crystal	symmetry	theory	result	lab value
NiAs-type CrTe	P6_3/mmc	DFT-PBEsol	ρa(300 K) 45 μΩ·cm; c-axis resistivity at 300 K 22 μΩ·cm	resistivity 500 μΩ cm (B8_1 (NiAs type), 298 K)
L10 MnGa	P4/mmm	DFT-PBEsol	ρa(300 K) 20 μΩ·cm; c-axis resistivity at 300 K 19 μΩ·cm	-
MnRhAs	P-62m	DFT-PBEsol	ρa(300 K) 160 μΩ·cm; c-axis resistivity at 300 K 170 μΩ·cm	-
RhPtSb2	P-3m1	PBEsol + SOC	ρa(300 K) 20 μΩ·cm; c-axis resistivity at 300 K 29 μΩ·cm	-
SrRh6SiAs3	P-6m2	DFT (r2SCAN)	ρa(300 K) 31 μΩ·cm; c-axis resistivity at 300 K 40 μΩ·cm	-
BaPdAs	P-6m2	DFT (r2SCAN)	ρa(300 K) 22 μΩ·cm; c-axis resistivity at 300 K 410 μΩ·cm	-
LaNiZnSn2	P4/nmm	DFT (r2SCAN)	ρa(300 K) 16 μΩ·cm; c-axis resistivity at 300 K 59 μΩ·cm	-
Ru3Al2B2	Cmmm	DFT (r2SCAN)	ρa(300 K) 35 μΩ·cm; ρ (I ∥ b) at 300 K 81 μΩ·cm; c-axis resistivity at 300 K 32 μΩ·cm	-
LaRhIn5	P4/mmm	DFT (r2SCAN)	ρa(300 K) 12 μΩ·cm; c-axis resistivity at 300 K 19 μΩ·cm	-
D023 TiAl3	-	DFT (r2SCAN)	ρa(300 K) 9.0 μΩ·cm; c-axis resistivity at 300 K 18 μΩ·cm	TiAl3 (phase not stated): resistivity 16.5 μΩ cm (fused sample)
Mn2Ga5	P4/mbm	DFT-PBEsol	ρa(300 K) 36 μΩ·cm; c-axis resistivity at 300 K 33 μΩ·cm	-
SmPdIn	P-62m	DFT (r2SCAN)	ρa(300 K) 100 μΩ·cm; c-axis resistivity at 300 K 42 μΩ·cm	-
MnNi3	I4/mmm	DFT-PBEsol	ρa(300 K) 9.3 μΩ·cm; c-axis resistivity at 300 K 12 μΩ·cm	MnNi3 (ordered fcc, Pm-3m): resistivity 30 μΩ cm (atomically ordered, before neutron irradiation)
Y5SiS4	I4/m	DFT (r2SCAN)	ρa(300 K) 21 μΩ·cm; c-axis resistivity at 300 K 18 μΩ·cm	-
EuPb3	Pm-3m	DFT-PBEsol	ρa(300 K) 19 μΩ·cm; c-axis resistivity at 300 K 21 μΩ·cm	-
In5Bi3	I4/mcm	PBEsol + SOC	ρa(300 K) 140 μΩ·cm; c-axis resistivity at 300 K 240 μΩ·cm	-
CaZn5	P6/mmm	DFT (r2SCAN)	ρa(300 K) 14 μΩ·cm; c-axis resistivity at 300 K 9.4 μΩ·cm	-
Ta2V3Si	P6_3/mmc	DFT (r2SCAN)	ρa(300 K) 96 μΩ·cm; c-axis resistivity at 300 K 51 μΩ·cm	-
tetragonal LaC2	I4/mmm	DFT (r2SCAN)	ρa(300 K) 20 μΩ·cm; c-axis resistivity at 300 K 12 μΩ·cm	-
CaAg2	Imma	DFT (r2SCAN)	ρa(300 K) 5.8 μΩ·cm; ρ (I ∥ b) at 300 K 11 μΩ·cm; c-axis resistivity at 300 K 8.2 μΩ·cm	-